DFT results

CH₄ (I-43m, cubic) by r2SCAN+D3(BJ) (remark: doubtful: two programs disagree under rev-vdW-DF2) -> volume of the conventional unit cell (10 atoms) 87.82 Å³, volume per atom 8.782 Å³
RaSr₃Zr₄O₁₂ (I4mm, tetragonal) by r2SCANh -> unit cell volume 573.6 Å³, number of formula units Z 2
AgMgAsS₄ (I-4, tetragonal) by DFT-PBEsol -> volume of the unit cell 301.4 Å³, number of formula units Z 2
Ta₃SbN₄O₄ (Cm, monoclinic) by SevenNet-l3i5+D3(BJ) (machine-learned potential) -> cell volume V 328.5 Å³, number of atoms in the cell 24, volume per atom 13.69 Å³